DFT results

* tetragonal SrGaAlSe4 (P4/nbm, No. 125): MACE-MPA-0 (machine-learned potential) cell volume 389.5 Å³, number of atoms in the cell 14
* hexagonal YPd2In3 (P6/mmm, No. 191): PET-OMAD-S (machine-learned potential) conventional cell volume (Z = 1) 124.3 Å³
* La2Pd3AgSi4 (P-4m2): r²SCAN volume of the conventional unit cell (Z = 1) 186.8 Å³, volume per atom 18.68 Å³
* tetragonal VNi2Ag (P4/mmm, No. 123): HSE volume of the unit cell 51.05 Å³, number of formula units Z 1, volume per atom 12.76 Å³
* orthorhombic O (Cmcm, No. 63): r2SCAN+D3(BJ) unit cell volume (8 atoms) 90.34 Å³
* monoclinic Sr2PdPtSb2 (Pc, No. 7): r²SCAN unit cell volume 323.2 Å³, number of atoms in the cell 12
* orthorhombic Ti3Ga (Pmmn, No. 59): GGA-PBEsol unit cell volume (Z = 2) 126.5 Å³
* B1 InN: GGA-PBEsol unit cell volume (Z = 4) 100.6 Å³
* t-ZrO2: AM05 unit cell volume (Z = 2) 66.98 Å³
* tetragonal NaCuFe2Se4 (I-4, No. 82): r2SCAN+rVV10 volume of the unit cell (Z = 2) 369.3 Å³
* tetragonal SnTi3Se8 (P-4, No. 81): SevenNet-0 (machine-learned potential) unit cell volume (12 atoms) 354.9 Å³
* cubic AgCuPdAl (F-43m, No. 216): r²SCAN conventional cell volume 228.7 Å³, number of atoms in the cell 16, volume per atom 14.29 Å³